Compound; Space group; System; Method; Remark; Result
wurtzite GaN; #186; F_i defect; HSE06 hybrid DFT; F_i can rearrange into a lower defect; "total magnetization for charge state q = +1 0 μ_B; total magnetization for charge state q = -1 0 μ_B"
beta-Si3N4; -; V_Si–P_Si pair; HSE06 hybrid DFT; "the host may rearrange around P_Si–v_Si(-1); P_Si–v_Si can rearrange into a lower defect"; total magnetization for charge state q = -1 0 μ_B